Crystal & Symmetry & Case & Functional & Remark & Result \\
\hline
RhPBr2 & #156 & - & r2SCAN+rVV10 shifted to the HSE06 gap & - & calculated absorption onset relative to the band gap 0.78 eV; photon energy hν at the 10 per micron onset of direct absorption 2.97 eV; coefficient of direct absorption for 589 nm light 0.00 per μm; ideal solar conversion efficiency of a 0.5 micron thick PV cell without phonon-assisted absorption 5.7 % \\
NbRu3 & P63/mmc & - & r²SCAN & - & mean atomic volume 14.5 Å³/atom \\
RuNiMo & #11 & - & r²SCAN & - & mean imaginary part of the interband dielectric function from 800 to 2500 nm 69 \\
Cu2ZnGeSe2S2 & Fmm2 & holes & r2SCAN with spin–orbit coupling & The undoped crystal's own electrons and holes change the coefficient by 10 μV/K or more up to 10¹⁸ per cm³ at 600 K and up to 10¹⁹ at 900 K, and the second set's often at heavier doping and lower temperature too. Those values, of which some even have their sign reversed, hang on the gap, and on giving electrons and holes the same relaxation time. r2SCAN usually makes a gap too narrow. HSE06 gives these bands a gap of 1.13 eV & maximum S²σ/τ at 300 K for abs(S) ≥ 100 μV/K 9.1 ×10¹⁰ W/(m K² s) \\
SC16 GaAs & Pa-3 & - & r2SCAN+rVV10 & - & total magnetic moment per atom 0.00 μB per atom \\
Pd2Sr3P4 & #12 & - & r²SCAN & - & formation energy per atom -1.09 eV per atom \\
MoTaB2 & #38 & - & r²SCAN & - & mean net atomic charge of Ta from Bader analysis 1.33 e; mean net atomic charge of Mo from Bader analysis 0.56 e; mean net atomic charge of B from Bader analysis -0.95 e \\
Ti2WCo3Ge3 & Amm2 & (010) surface, 10.5 Å film & GGA-PBEsol & - & average distance from each atom to its closest neighbor 2.405 Å; distance between the top and bottom atomic planes of the slab 9.426 Å; minimum interatomic distance 2.314 Å \\
CuBSe$_{1.781}$S$_{0.219}$ & I$\bar{4}$2d & random mixed crystal & HSE06 & - & energy gap Eg from the VBM to the CB valley at k ≈ (0.23, 0, 1) 2.62 eV; energy gap Eg from the VBM to the CB valley at k ≈ (0.63, 0, 0) 2.75 eV \\
Cu2TeBr & #99 & - & r2SCAN+rVV10 & - & electronic density of states N(EF) with SO coupling 0.28 per eV per atom \\
Au6Ag5Ge & #71 & - & r²SCAN & - & mean net atomic charge of Ag from Bader analysis 0.22 e; mean net atomic charge of Au from Bader analysis -0.25 e; mean net atomic charge of Ge from Bader analysis 0.38 e \\
C7H6N4O & #2 & - & rVV10 & doubtful: the cell isn't fully relaxed & harmonic average of the effective mass of holes over crystal directions 4.315 m_0 \\
ZnK2SiS4 & #82 & - & GGA-PBEsol & - & mean atomic volume 23.9 Å³/atom \\
Lu2Ba3O6 & #139 & point defect V_O^0, 4e (0, 0, 0.3), O-rich environment & r²SCAN & - & unrelaxed defect formation energy 6.36 eV; ΔM_tot 0.0 μ_B \\
Mo5Cr3 & Cmmm & - & r²SCAN & - & B0 225 GPa \\
Na2EuCO3F3 & #61 & - & r²SCAN & - & per-atom electron population of the occupied Eu(5d) states 1.0; mean energy of the filled europium 5d states measured from the valence band edge -3.73 eV; per-atom electron population of the occupied Eu(4f) states 6.2; mean energy of the filled europium 4f states measured from the valence band edge -0.78 eV; per-atom electron population of the occupied C(2p) states 1.4; mean energy of the filled carbon 2p states measured from the valence band edge -5.71 eV \\
IrCs2OCl5 & #63 & - & r2SCAN+rVV10 & - & largest local spin moment inside an integration sphere 0.79 μ_B \\
PdN2O2 & #166 & - & r2SCAN+rVV10 & - & per-atom electron population of the occupied Pd(4d) states 7.9; mean energy of the filled palladium 4d states measured from the valence band edge -3.71 eV; per-atom electron population of the occupied N(2p) states 3.0; mean energy of the filled nitrogen 2p states measured from the valence band edge -4.84 eV; per-atom electron population of the occupied O(2p) states 4.7; mean energy of the filled oxygen 2p states measured from the valence band edge -3.33 eV \\
GaIn2Pd2Ba & #123 & - & r²SCAN & - & absolute value of the nuclear quadrupole coupling constant of palladium 14.4 MHz; highest pure quadrupole resonance frequency of palladium 4.31 MHz; Vzz at the In nucleus 0.43 ×10²¹ V/m²; In-site field-gradient asymmetry parameter 0.00; absolute value of the nuclear quadrupole coupling constant of indium 8.03 MHz; highest pure quadrupole resonance frequency of indium 1.34 MHz \\
R3m MoS2(0001) on P-31m SrSb2O6(11-20) & - & - & r2SCAN+rVV10 & - & work of separation 0.33 J m-2; minimum atom–atom distance between film and substrate 2.99 Å; interface dipole potential step ΔV -0.05 eV \\
Bi4Se3 (0001) (R-3m)/Cu (111) (Fm-3m) & - & - & r2SCAN+rVV10 & - & work of separation 1.23 J m-2; minimum atom–atom distance between film and substrate 2.82 Å; ΔΦ (Bi4Se3 relative to Cu) -0.353 eV \\
CuHfP & #187 & - & MS-B86bl & - & mean atomic volume 14.6 Å³/atom \\
Ti5N4 & #2 & - & r²SCAN & - & B0 237 GPa \\
AgTiZr2 & #123 & - & r²SCAN & metallic, and in good metals electrons carry most of the heat & Pugh's ratio B/G 2.26; longitudinal wave speed cL 4.93 km/s; transverse elastic wave velocity vt 2.60 km/s; Debye sound velocity vD 2.91 km/s; T_Debye 318 K; κph,min 0.76 W/(m·K) \\